Calculated properties

DFT (r2SCAN) run on SrCu3P2 in C2/m finished: atomic volume = 16.1 Å³/atom
r²SCAN+rVV10 run on SnCd₂GeAs₄ in I4̄2m, #121 finished: K_0 = 60 GPa
DFT (r2SCAN) run on AgInSiS4 in I-4 (remark: signs depend on the cell's orientation) finished: e14 = -0.20 C/m2, e15 = -0.11 C/m2, e31 = 0.10 C/m2, e36 = -0.29 C/m2
r²SCAN+rVV10 run on In(101) [I4/mmm]/InGa₃N₄(010) [Cm] [wurtzite (11-20)] finished: shortest interatomic distance across the interface = 2.19 angstrom, interface dipole barrier = -0.37 eV
r²SCAN with HSE06 band edges run on Zr3SiO8 in I-42m, Zr on Si's site, in the growth that favours it most (remark: further charges may be stable) finished: formation energy (E_F = E_g/2) = 0.43 eV
r²SCAN and r²SCAN+rVV10 run on NbS₈P₂ in Cmce, #64 finished: high-frequency relative permittivity = 4.77, ionic part of the relative permittivity = 1.19, refraction index = 2.18, birefringence = 0.497, reflectance in the transparent region below the gap = 0.138, electronic polarizability = 37.3 Å³ per formula unit
DFT (r2SCAN) run on Al₂Cu₅Sc in P4/mmm, #123 finished: imaginary dielectric function ε_2 (interband only) at 0.5 eV = 64, imaginary dielectric function ε_2 (interband only) at 0.75 eV = 47, imaginary dielectric function ε_2 (interband only) at 1 eV = 44, imaginary dielectric function ε_2 (interband only) at 1.25 eV = 38, imaginary dielectric function ε_2 (interband only) at 1.5 eV = 26, imaginary dielectric function ε_2 (interband only) at 2 eV = 12
hybrid DFT (HSE06) run on a-O₆₆.₆₇Ti₃₃.₃₃, germanium substituting for titanium (GeTi), site-averaged (remark: this method missed its lab check; a learned potential made the glass; only 2 of 6 sites gave a value) finished: ε_vert(+1→0) − E_VBM = 2.60 eV, energy separation from the vertical +1 → 0 level up to the conduction band edge = 1.65 eV
r²SCAN with HSE06 band edges run on WGe2 on 3C-SiC(001) (remark: this method failed its lab check) finished: E_c − E_F at the interface = 0.36 eV, E_F − E_v at the interface = 1.86 eV
r²SCAN with HSE06 band edges run on BeZn₃O₄ in Pmn2₁, #31, nitrogen substituting for oxygen (NO), 4b position, fractional coordinates 0.22, 0.68, 0.6, optimal growth conditions for forming the defect finished: formation energy (E_F = E_g/2) = 2.68 eV
DFT (LDA) run on NiRh₂InC in P4/mmm, #123 finished: ΔH_f = -0.14 eV/atom
DFT (r2SCAN) run on anti-ThCr2Si2-type BiDy₂O₂ finished: K_0 = 78 GPa
DFT (r2SCAN) run on NbMg₃O₅ in P1, #1 finished: computed band gap = 0.88 eV
the study of a defect (r²SCAN, against HSE06's band edges) run on tungsten dinitride in P6₄22, #181, hydrogen interstitial (Hᵢ) finished: defect formation energy (DFE) with E_F at the center of the band gap, under defect-favoring growth conditions = -0.45 eV
hybrid DFT (HSE06) run on silicon diselenide in P2₁/c, #14, manganese substituting for silicon (MnSi), site multiplicity 4, Wyckoff letter e, coordinates 0.12 0.06 0.12 finished: E(0/-) - E_VBM = 1.02 eV, E_CBM - E(0/-) = 2.23 eV, E(-/2-) - E_VBM = 2.23 eV, E_CBM - E(-/2-) = 1.02 eV
DFT (r2SCAN) run on double perovskite lanthanum zinc titanate finished: percent change in lattice parameter a per 1% change in volume = 0.24, axial strain ε_b (%) at a volume strain of 1% = 0.45, axial strain ε_c (%) at a volume strain of 1% = 0.29
r²SCAN+rVV10 run on Bi₂CaF₁₂ in P1̄, #2 finished: shear modulus G = 9.6 GPa, elastic modulus = 24.8 GPa, Poisson's ratio = 0.29, density ρ = 5.17 g/cm³, bulk modulus = 19.1 GPa, A^U = 2.0
GW (G₀W₀@r²SCAN) run on barium diselenide in C2/c, #15 finished: computed band gap = 2.21 eV
r²SCAN+rVV10 run on C2/c Ta2O5(111) on Fm-3m Ni(110) (remark: an idealized interface; this method failed its lab check) finished: clamped-ion inverse interface capacitance = -2.0 m²/F, interface contribution to EOT (frozen ions) = -0.7 angstrom
DFT (r2SCAN) run on Hf3Se4 in C2/m finished: shear modulus G = 43.7 GPa, elastic modulus = 112 GPa, Poisson's ratio = 0.28, density ρ = 9.20 g/cm³, bulk modulus = 85.3 GPa, A^U = 0.84
DFT (r2SCAN) run on K2SiCl6 in Fm-3m finished: ΔH_f = -1.73 eV/atom
PET-OMAD-S+D3(BJ) (machine-learned potential) run on CdBaOSe in P6₃mc, #186 (remark: without LO-TO splitting) finished: highest optical phonon frequency at Γ = 509 cm^-1
r²SCAN+rVV10 run on CuS₂(100) [Pa3̄]/Cu₂ZnGeSe₄(001) [I4̄2m] (remark: this method failed a lab check: work of separation) finished: W_sep = 0.64 J m⁻²
DFT (r2SCAN) run on Sr2Cu2Sn in C2/c finished: atomic volume = 24.9 Å³/atom
r²SCAN+U run on LiMnF4 in P21/c, at 300 K finished: lattice thermal conductivity κ_L of an individual 100 nm crystallite along the a axis = 2.2 W m⁻¹ K⁻¹, κ_L ∥ b (within one 100 nm grain) = 2.5 W m⁻¹ K⁻¹, phonon thermal conductivity in the c direction inside one 100 nm grain = 3.1 W m⁻¹ K⁻¹
DFT (r2SCAN) run on AuCuSi₂ in P2/m, #10 finished: copper electric field gradient (V_zz) = 5.93 ×10²¹ V/m², quadrupole asymmetry parameter for copper = 0.43, Cu quadrupolar coupling magnitude = 31.5 MHz, frequency of the uppermost Cu NQR line = 16.2 MHz, silicon electric field gradient (V_zz) = 2.64 ×10²¹ V/m², quadrupole asymmetry parameter for silicon = 0.72
r²SCAN+rVV10 shifted to the HSE06 gap run on Cs₅AsO₄F₂ in Amm2, #38 finished: index of refraction for a-polarized light (589 nm) = 1.65, refractive index for 589 nm light polarised parallel to the b-axis = 1.65, refractive index n in the crystallographic c direction at λ = 589 nm = 1.64
hybrid DFT (HSE06) run on MgCa₃O₄ in Pmmm, #47, O 1s core level finished: binding energy with respect to the top of the valence band = 526.14 eV
HISS run on Ga₄Si in I4/m, #87 finished: computed band gap = 0.00 eV
DFT (r2SCAN) run on HfZrO4 in Pc, Ga on Hf's site next to Ta on Hf's site, an ordered alloy finished: E_b ((Ga_{Hf}-Ta_{Hf})⁺ from Ga_{Hf}⁰ + Ta_{Hf}⁺, isolated defects minus complex) = 0.23 eV, E_b ((Ga_{Hf}-Ta_{Hf})⁰ from Ga_{Hf}⁻ + Ta_{Hf}⁺, isolated defects minus complex) = 0.35 eV, E_b ((Ga_{Hf}-Ta_{Hf})⁻ from Ga_{Hf}⁻ + Ta_{Hf}⁰, isolated defects minus complex) = 0.08 eV, E_b ((Ga_{Hf}-Ta_{Hf})²⁻ from Ga_{Hf}⁻ + Ta_{Hf}⁻, isolated defects minus complex) = 0.07 eV
DFT (r2SCAN) run on AuAg₃Pd₂ in Cmmm, #65 finished: ΔH_f = -0.10 eV/atom
PET-OMAD-S (machine-learned potential) run on Zn₄PdPt₂ in I4/mmm, #139 (remark: without LO-TO splitting) finished: highest optical phonon frequency at Γ = 242 cm^-1